First-principles data

| crystal | space group | theory | result |
|---|---|---|---|
| AgAu5In2 | Pbam | r2SCAN | mean Bader basin volume (Ag) 16.3 Å³; mean Bader basin volume (Au) 19.9 Å³; mean Bader basin volume (In) 15.8 Å³ |
| Rh₅Mg₂GeB₂ | P4/mbm, No. 127 | r2SCAN | mean Bader basin volume (Mg) 5.3 Å³; mean Bader basin volume (Rh) 17.7 Å³; mean Bader basin volume (Ge) 12.8 Å³; mean Bader basin volume (B) 7.4 Å³ |
| C₁₃H₁₄FNO₇S | P2₁, No. 4 | r2SCAN+rVV10 | mean Bader basin volume (C) 9.4 Å³; mean Bader basin volume (H) 4.0 Å³; mean Bader basin volume (O) 17.0 Å³; mean Bader basin volume (N) 13.3 Å³; mean Bader basin volume (S) 5.2 Å³; mean Bader basin volume (F) 16.3 Å³ |
| CuZr₄Ge | P4/mcc, No. 124 | r2SCAN | mean Bader basin volume (Zr) 19.0 Å³; mean Bader basin volume (Cu) 19.7 Å³; mean Bader basin volume (Ge) 22.3 Å³ |